Calculated properties

Task: estimate the r2SCAN meta-GGA result for cubic Mg₃Sc [Pm3̄m].
Answer: DOS at E_F 0.97 per eV per atom